DFT results

Pt1 Se3 Te1 Zr1 [Cm, #8], ultrathin sheet, 2 monolayers by PBE+D3(BJ) → cleavage energy 0.46 J/m^2
Br1 Fe2 P1 [P4mm, #99], ultrathin sheet, thickness 1 layer by PBE+D3(BJ) → cleavage energy 0.52 J/m^2
Mo1 Nb1 S4 [C2/m, #12], ultrathin sheet, 2 monolayers by PBE+D3(BJ) → cleavage energy 0.60 J/m^2
1T-SnSSe, ultrathin sheet, thickness 1 layer by PET-MAD-S 1.6+D3(BJ) (machine-learned potential) → cleavage energy 0.30 J/m^2
diantimony trisulfide [Pnma, #62], ultrathin sheet, thickness 1 layer by PBE+D3(BJ) → cleavage energy 0.57 J/m^2
ordered Bi₂S₁.₅Se₁.₅ [C2/m, #12], ultrathin sheet, 2 monolayers by SevenNet-0+D3(BJ) (machine-learned potential) → cleavage energy 0.36 J/m^2
CdI2-type iron dibromide, ultrathin sheet, 2 monolayers by LDA → cleavage energy 0.22 J/m^2
tetradymite-type Sb₂SeTe₂, ultrathin sheet, 3 monolayers by PBE+D3(BJ) → cleavage energy 0.49 J/m^2
Zn2AsBr [R3m], sheet, 3 layers by PET-OMAD-S+D3(BJ) (machine-learned potential) → cleavage energy 0.45 J/m^2
boron monoarsenide [P6₃/mmc, #194], ultrathin sheet, 2 monolayers by LDA (remark: doubtful: differences from other cells or methods may come from unequal k-meshes, smearings or other settings) → cleavage energy 0.15 J/m^2
CdI2-type MgI2 [P-3m1], sheet, 4 layers by LDA → cleavage energy 0.12 J/m^2
PbCdTe2 [R3m], sheet, 2 layers by PBE+D3(BJ) → cleavage energy 0.35 J/m^2
Br1 P1 Pt1 [P3m1, #156], ultrathin sheet, thickness 1 layer by PBE+D3(BJ) → cleavage energy 0.39 J/m^2
Bi1 Ge1 Sb1 Te4 [C2/m, #12], ultrathin sheet, 2 monolayers by rev-vdW-DF2 (remark: doubtful) → cleavage energy 0.30 J/m^2
Nb1 S1 Se1 [R3m, #160], ultrathin sheet, 3 monolayers by PBE+D3(BJ) → cleavage energy 0.61 J/m^2
germanium(II) sulfide [R3m, #160], ultrathin sheet, thickness 1 layer by LDA → cleavage energy 0.52 J/m^2
Al1 Ga1 O3 [R3m, #160], ultrathin sheet, thickness 1 layer by SevenNet-0+D3(BJ) (machine-learned potential) (remark: doubtful: the reference from which the result counts may be unsound) → cleavage energy 0.80 J/m^2
rhombohedral tungsten(IV) sulfide, ultrathin sheet, 3 monolayers by PBE+D3(BJ) → cleavage energy 0.58 J/m^2
In3GaTeSe3 [Cm], sheet, 2 layers by PBE+D3(BJ) → cleavage energy 0.31 J/m^2
Se4 Sn1 Zr1 [C2/m, #12], ultrathin sheet, 4 monolayers by PBE+D3(BJ) → cleavage energy 0.42 J/m^2
Bi1 Sb1 Te3 [R3m, #160], ultrathin sheet, thickness 1 layer by PET-OMAD-S+D3(BJ) (machine-learned potential) → cleavage energy 0.75 J/m^2
carbon [R3̄m, #166], ultrathin sheet, thickness 1 layer by optB88-vdW → cleavage energy 0.42 J/m^2
ordered W₀.₅Mo₀.₅Se₂ [Pmma, #51], ultrathin sheet, thickness 1 layer by r2SCAN+rVV10 → cleavage energy 0.36 J/m^2
GeIn2Te4 [R-3m], sheet, 2 layers by rev-vdW-DF2 (remark: doubtful) → cleavage energy 0.34 J/m^2
Br1 P1 Zn2 [R3m, #160], ultrathin sheet, thickness 1 layer by PBE+D3(BJ) → cleavage energy 0.30 J/m^2
beta-gallium monosulfide, ultrathin sheet, 4 monolayers by PET-MAD-S 1.6+D3(BJ) (machine-learned potential) → cleavage energy 0.31 J/m^2
Cu1 O2 Sn1 [P4mm, #99], ultrathin sheet, 3 monolayers by LDA (remark: doubtful) → cleavage energy 0.47 J/m^2
boron nitride [P6̄m2, #187], ultrathin sheet, 2 monolayers by rev-vdW-DF2 → cleavage energy 0.38 J/m^2
monoclinic GaTe [C2/m], sheet, 1 layer by PBE+D3(BJ) → cleavage energy 0.34 J/m^2
dibismuth tritelluride [R3̄m, #166], ultrathin sheet, thickness 1 layer by MACE-MPA-0+D3(BJ) (machine-learned potential) → cleavage energy 0.49 J/m^2
Hf1 S1 Se1 [Cm, #8], ultrathin sheet, 2 monolayers by PBE+D3(BJ) → cleavage energy 0.42 J/m^2
TiSn2S3Se3 [R3], sheet, 2 layers by r2SCAN+D3(BJ) → cleavage energy 0.32 J/m^2